monoclinic In5As3S3 [Cm, monoclinic]
functional: r²SCAN+rVV10
unit cell volume (Z = 2): 604.8 Å³
volume per atom: 27.49 Å³

wurtzite AlAs
functional: LAK
unit cell volume (4 atoms): 94.19 Å³
volume per atom: 23.55 Å³

hexagonal FeTe
functional: DFT (PBEsol)
unit cell volume: 69.28 Å³
number of formula units Z: 2
volume per atom: 17.32 Å³

trigonal HfGeSi2O8 [P3m1, trigonal]
functional: DFT (PBEsol)
unit cell volume: 250.0 Å³
number of formula units Z: 1

cubic perovskite KMnF3 [Pm-3m]
functional: PBEsol+U
unit cell volume (5 atoms): 74.97 Å³
volume per atom: 14.99 Å³

monoclinic Se [C2/m, monoclinic]
functional: r2SCAN meta-GGA
unit cell volume: 137.6 Å³
number of atoms in the cell: 6
volume per atom: 22.93 Å³

rock-salt RbF [Fm-3m, cubic]
functional: DFT (PBE)
unit cell volume: 189.3 Å³
number of formula units Z: 4

monoclinic zirconium titanium molybdenum nitride (ZrTiMoN3) [Pm, monoclinic]
functional: DFT (PBE)
unit cell volume: 127.7 Å³
number of atoms in the cell: 12

wurtzite LiBr
functional: HSE06 hybrid DFT
unit cell volume (Z = 2): 100.8 Å³

trigonal GaBP2 [P3m1, trigonal]
functional: revPBE
unit cell volume: 66.24 Å³
number of atoms in the cell: 4

trigonal hafnium tantalum carbide (HfTa2C3) [P-3m1, trigonal]
functional: DFT (PBEsol)
unit cell volume: 68.00 Å³
number of atoms in the cell: 6

MgSnP2 [I-42d]
functional: r2SCAN meta-GGA
unit cell volume: 400.3 Å³
number of atoms in the cell: 16

WAl5 [R32]
functional: DFT-LDA
unit cell volume (hexagonal axes, Z = 3): 268.1 Å³
volume per atom: 14.89 Å³

hexagonal lutetium scandium nitride (LuSc3N4) [P-6m2, hexagonal]
functional: SevenNet-0 (machine-learned potential)
unit cell volume: 112.6 Å³
number of formula units Z: 1
volume per atom: 14.07 Å³

WRuIr2 [Ama2]
functional: r2SCAN meta-GGA
unit cell volume: 228.4 Å³
number of formula units Z: 4

orthorhombic lanthanum nickel phosphide (LaNi5P3) [Cmcm, orthorhombic]
functional: r²SCAN+rVV10
unit cell volume: 477.0 Å³
number of formula units Z: 4
volume per atom: 13.25 Å³

tetragonal intermetallic Ti2CoIr [P4/mmm, tetragonal]
functional: r2SCAN meta-GGA
unit cell volume (4 atoms): 56.52 Å³

tetragonal intermetallic Mg2Rh4TlSn [P4/mmm, tetragonal]
functional: r2SCAN meta-GGA
unit cell volume: 126.4 Å³
number of atoms in the cell: 8

monoclinic BiB3O6 [C2, monoclinic]
functional: r²SCAN+rVV10
unit cell volume (Z = 2): 216.2 Å³

Hf3ZrO [Pm-3m]
functional: DFT (PBEsol)
unit cell volume (Z = 1): 88.95 Å³

monoclinic potassium manganese hafnium selenide (K2MnHf2Se6) [C2/m, monoclinic]
functional: r²SCAN+rVV10
unit cell volume (22 atoms): 597.3 Å³

lonsdaleite Si
functional: DFT-LDA
unit cell volume (4 atoms): 79.20 Å³
volume per atom: 19.80 Å³

triclinic BaCu(SO4)2 [P-1, triclinic]
functional: r2SCAN meta-GGA
unit cell volume (Z = 1): 153.0 Å³

orthorhombic palladium boride (PdB) [Cmcm, orthorhombic]
functional: DFT (PBEsol)
unit cell volume (Z = 4): 81.09 Å³

orthorhombic intermetallic Nb6MoW3 [Amm2, orthorhombic]
functional: r2SCAN meta-GGA
unit cell volume: 340.4 Å³
number of formula units Z: 2
volume per atom: 17.02 Å³

Ho6CoTe2 [P-62m]
functional: r²SCAN+rVV10
unit cell volume: 228.5 Å³
number of formula units Z: 1

Sn5SiC2 [R3m]
functional: DFT (PBEsol)
unit cell volume (hexagonal axes): 526.5 Å³
number of formula units Z: 3

natrochalcite-type RbCu2H3Se2O10
functional: r2SCAN meta-GGA
unit cell volume: 429.8 Å³
number of atoms in the cell: 36

orthorhombic sodium mercury arsenide (Na4HgAs2) [Immm, orthorhombic]
functional: r²SCAN+rVV10
unit cell volume: 418.3 Å³
number of atoms in the cell: 14

RbYS2 [R3m]
functional: r2SCAN meta-GGA
unit cell volume (hexagonal axes, 12 atoms): 330.5 Å³

MgAlO(BO3) [Pnma]
functional: r2SCAN meta-GGA
unit cell volume (28 atoms): 248.4 Å³

monoclinic indium gold bismuth antimonide (In3Au6Bi2Sb) [Cm, monoclinic]
functional: DFT (PBEsol)
unit cell volume: 561.4 Å³
number of atoms in the cell: 24